Calculated properties

When Sr$_5$ZrTi$_4$O$_{15}$ (R-3m) is calculated with r²SCAN (remark: has imaginary modes), the most imaginary phonon frequency is -107 cm^-1 and the max. phonon frequency is 870 cm^-1.

We ran r²SCAN on Ta$_2$Nb$_3$Mo$_2$ (R-3m) and found that its electronic DOS at the Fermi energy is 0.94 per eV per atom.

When the LiZn(110)/TiO$_2$(101) [I4$_1$/amd] interface is calculated with r²SCAN+rVV10, the minimum atom–atom distance between film and substrate is 1.91 angstrom and the interfacial dipole shift is -1.09 eV.

We ran r²SCAN+rVV10 on the MoP(0001)/Sr$_3$P$_2$O$_8$(0001) interface (remark: this method failed a lab check: work of separation) and found that its work of separation is 0.737 J/m².